Simulation summary

| Formula | Symmetry | Functional | Result |
|---|---|---|---|
| Na2HgGaF8 | Cmmm, #65 | r2SCAN | electric field gradient V_zz at Na -0.22 ×10²¹ V/m²; quadrupole asymmetry parameter for sodium 0.26; Na quadrupolar coupling magnitude 0.556 MHz; max. NQR freq. (Na) 0.281 MHz; electric field gradient V_zz at Ga -8.16 ×10²¹ V/m²; quadrupole asymmetry parameter for gallium 0.49 |
| TiV3Ru4 | Pmmm | r2SCAN | electric field gradient V_zz at Ti -0.23 ×10²¹ V/m²; quadrupole asymmetry parameter for titanium 0.31; Ti quadrupolar coupling magnitude 1.38 MHz; max. NQR freq. (Ti) 0.293 MHz |
| Mg6Ga2N | Fm-3m, #225 | r2SCAN | electric field gradient V_zz at Mg -2.08 ×10²¹ V/m²; quadrupole asymmetry parameter for magnesium 0.00; Mg quadrupolar coupling magnitude 10.0 MHz; max. NQR freq. (Mg) 3.00 MHz; electric field gradient V_zz at Ga 0.00 ×10²¹ V/m²; electric field gradient V_zz at N 0.00 ×10²¹ V/m² |
| CaNi2Sb2 | C2/m, #12 | r2SCAN | electric field gradient V_zz at Ca -1.55 ×10²¹ V/m²; quadrupole asymmetry parameter for calcium 0.68; Ca quadrupolar coupling magnitude 1.53 MHz; max. NQR freq. (Ca) 0.311 MHz; electric field gradient V_zz at Ni 2.14 ×10²¹ V/m²; quadrupole asymmetry parameter for nickel 0.08 |
| Ba3Cu2O5 | Immm, #71 | r2SCAN | electric field gradient V_zz at Cu -2.02 ×10²¹ V/m²; quadrupole asymmetry parameter for copper 0.44; Cu quadrupolar coupling magnitude 10.7 MHz; max. NQR freq. (Cu) 5.53 MHz |
| Cr5Fe | Cmmm, #65 | r2SCAN | electric field gradient V_zz at Fe 0.67 ×10²¹ V/m²; quadrupole asymmetry parameter for iron 0.16 |
| Ba2Pd6ZnB | R-3m, #166 | r2SCAN | electric field gradient V_zz at Ba -2.70 ×10²¹ V/m²; quadrupole asymmetry parameter for barium 0.00; Ba quadrupolar coupling magnitude 15.4 MHz; max. NQR freq. (Ba) 7.71 MHz; electric field gradient V_zz at Pd -7.96 ×10²¹ V/m²; quadrupole asymmetry parameter for palladium 0.39 |
| FrMn2P6O18 | C2/m, #12 | r2SCAN+U | electric field gradient V_zz at Fr 17.9 ×10²¹ V/m²; quadrupole asymmetry parameter for francium 0.09; electric field gradient V_zz at Mn 2.63 ×10²¹ V/m²; quadrupole asymmetry parameter for manganese 1; Mn quadrupolar coupling magnitude 21.0 MHz; max. NQR freq. (Mn) 5.56 MHz |
| K2PbCl4 | Pbam | r2SCAN+rVV10 | electric field gradient V_zz at K 1.11 ×10²¹ V/m²; quadrupole asymmetry parameter for potassium 0.56; K quadrupolar coupling magnitude 1.62 MHz; max. NQR freq. (K) 0.851 MHz; electric field gradient V_zz at Pb -12.4 ×10²¹ V/m²; quadrupole asymmetry parameter for lead 0.84 |
| C16H14N3O4Re | P2_1, #4 | r2SCAN+rVV10 | electric field gradient V_zz at Re -9.13 ×10²¹ V/m²; quadrupole asymmetry parameter for rhenium 0.58; Re quadrupolar coupling magnitude 428 MHz; max. NQR freq. (Re) 121 MHz |
| HoNi4B | P6/mmm, #191 | r2SCAN | electric field gradient V_zz at B -0.59 ×10²¹ V/m²; quadrupole asymmetry parameter for boron 0.00; B quadrupolar coupling magnitude 0.574 MHz; max. NQR freq. (B) 0.287 MHz |
| Mn2Fe3Ti(PO4)6 | P1, #1 | r2SCAN+U | electric field gradient V_zz at Ti 1.95 ×10²¹ V/m²; quadrupole asymmetry parameter for titanium 0.65; Ti quadrupolar coupling magnitude 11.7 MHz; max. NQR freq. (Ti) 2.39 MHz |
| Zr10Ga6N | P-31m, #162 | r2SCAN | electric field gradient V_zz at Ga 5.77 ×10²¹ V/m²; quadrupole asymmetry parameter for gallium 0.09; Ga quadrupolar coupling magnitude 23.9 MHz; max. NQR freq. (Ga) 11.9 MHz; electric field gradient V_zz at N -0.02 ×10²¹ V/m² |
| CaPaAsO2 | I4mm, #107 | r2SCAN | electric field gradient V_zz at Ca 0.50 ×10²¹ V/m²; quadrupole asymmetry parameter for calcium 0.00; Ca quadrupolar coupling magnitude 0.496 MHz; max. NQR freq. (Ca) 0.106 MHz; electric field gradient V_zz at As -3.76 ×10²¹ V/m²; quadrupole asymmetry parameter for arsenic 0.00 |
| Rb2Pu3VO12 | C2/m, #12 | r2SCAN+U | electric field gradient V_zz at Rb -0.70 ×10²¹ V/m²; quadrupole asymmetry parameter for rubidium 0.62; Rb quadrupolar coupling magnitude 2.26 MHz; max. NQR freq. (Rb) 1.20 MHz; electric field gradient V_zz at V 14.8 ×10²¹ V/m²; quadrupole asymmetry parameter for vanadium 0.07 |
| CaPd3Rh4O12 | Im-3 | r2SCAN | electric field gradient V_zz at Ca 0.00 ×10²¹ V/m²; electric field gradient V_zz at Rh 5.89 ×10²¹ V/m²; quadrupole asymmetry parameter for rhodium 0.00; electric field gradient V_zz at O -9.82 ×10²¹ V/m²; quadrupole asymmetry parameter for oxygen 0.55; O quadrupolar coupling magnitude 6.08 MHz |
| V6FeSi | Pm-3, #200 | r2SCAN | electric field gradient V_zz at V -3.62 ×10²¹ V/m²; quadrupole asymmetry parameter for vanadium 0.99; V quadrupolar coupling magnitude 4.56 MHz; max. NQR freq. (V) 0.873 MHz; electric field gradient V_zz at Fe 0.00 ×10²¹ V/m²; electric field gradient V_zz at Si 0.00 ×10²¹ V/m² |
| Mg(ClO4)2·4H2O | C2/m, #12 | r2SCAN+rVV10 | electric field gradient V_zz at Mg 1.92 ×10²¹ V/m²; quadrupole asymmetry parameter for magnesium 0.26; Mg quadrupolar coupling magnitude 9.24 MHz; max. NQR freq. (Mg) 2.73 MHz; electric field gradient V_zz at Cl -1.49 ×10²¹ V/m²; quadrupole asymmetry parameter for chlorine 0.44 |
| SrZr(PO4)2 | P-1, #2 | r2SCAN | electric field gradient V_zz at Sr -5.01 ×10²¹ V/m²; quadrupole asymmetry parameter for strontium 0.72; Sr quadrupolar coupling magnitude 36.9 MHz; max. NQR freq. (Sr) 5.89 MHz; electric field gradient V_zz at Zr -5.99 ×10²¹ V/m²; quadrupole asymmetry parameter for zirconium 0.40 |
| Ba3Sr3ZnIn2 | P-62m, #189 | r2SCAN | electric field gradient V_zz at In 14.5 ×10²¹ V/m²; quadrupole asymmetry parameter for indium 0.00; In quadrupolar coupling magnitude 271 MHz; max. NQR freq. (In) 45.1 MHz |
| Ca2AgGa3 | Fmmm, #69 | r2SCAN | electric field gradient V_zz at Ag 14.5 ×10²¹ V/m²; quadrupole asymmetry parameter for silver 0.05 |
| ordered Ti2Se2.5S0.5 | C2/m, #12 | r2SCAN | electric field gradient V_zz at S -1.02 ×10²¹ V/m²; quadrupole asymmetry parameter for sulfur 0.25; S quadrupolar coupling magnitude 1.70 MHz; max. NQR freq. (S) 0.861 MHz |
| MgTi3Pd12 | P4/mmm, #123 | r2SCAN | electric field gradient V_zz at Mg 0.27 ×10²¹ V/m²; quadrupole asymmetry parameter for magnesium 0.00; Mg quadrupolar coupling magnitude 1.31 MHz; max. NQR freq. (Mg) 0.392 MHz |
| CaPt2Bi2 | P2_1/m, #11 | r2SCAN+rVV10 | electric field gradient V_zz at Ca 4.62 ×10²¹ V/m²; quadrupole asymmetry parameter for calcium 0.44; Ca quadrupolar coupling magnitude 4.56 MHz; max. NQR freq. (Ca) 0.957 MHz |